Simulation summary

According to r2SCAN+rVV10, ordered MgTe0.75S0.25 [P-43m, no. 215] has an a-axis lattice thermal conductivity at 300 K (r2SCAN, phonon BTE) of 9.62 W m⁻¹ K⁻¹, a κ_ph(300 K) parallel to b from the Peierls–Boltzmann equation at the r²SCAN level of 9.62 W m⁻¹ K⁻¹, a κ_L along c at 300 K (r2SCAN-BTE) of 9.62 W m⁻¹ K⁻¹, a Λ_50 at 300 K (phonon BTE, r2SCAN) of 112.0 nm, a r2SCAN-BTE orientationally averaged lattice thermal conductivity at 300 K in the isotopically pure limit of 10.21 W m⁻¹ K⁻¹ and a four-phonon (4ph) share of scattering among the phonons responsible for heat transport at 300 K from the Peierls–Boltzmann equation in r2SCAN of 19.2 %.
According to r²SCAN, SrCaLaBiO6 [Pc, no. 7] has an a-axis lattice thermal conductivity at 300 K (r2SCAN, phonon BTE) of 2.44 W m⁻¹ K⁻¹, a κ_ph(300 K) parallel to b from the Peierls–Boltzmann equation at the r²SCAN level of 2.43 W m⁻¹ K⁻¹, a κ_L along c at 300 K (r2SCAN-BTE) of 2.39 W m⁻¹ K⁻¹, a Λ_50 at 300 K (phonon BTE, r2SCAN) of 44.7 nm, a r2SCAN-BTE orientationally averaged lattice thermal conductivity at 300 K in the isotopically pure limit of 2.43 W m⁻¹ K⁻¹ and a four-phonon (4ph) share of scattering among the phonons responsible for heat transport at 300 K from the Peierls–Boltzmann equation in r2SCAN of 14.4 %.
At the r2SCAN+rVV10 level, LiIn3GaP3TeS [C2, no. 5] shows an a-axis lattice thermal conductivity at 300 K (r2SCAN, phonon BTE) of 10.84 W m⁻¹ K⁻¹, a κ_ph(300 K) parallel to b from the Peierls–Boltzmann equation at the r²SCAN level of 2.53 W m⁻¹ K⁻¹, a κ_L along c at 300 K (r2SCAN-BTE) of 11.16 W m⁻¹ K⁻¹, a Λ_50 at 300 K (phonon BTE, r2SCAN) of 88.8 nm, a r2SCAN-BTE orientationally averaged lattice thermal conductivity at 300 K in the isotopically pure limit of 8.34 W m⁻¹ K⁻¹ and a four-phonon (4ph) share of scattering among the phonons responsible for heat transport at 300 K from the Peierls–Boltzmann equation in r2SCAN of 20.8 %.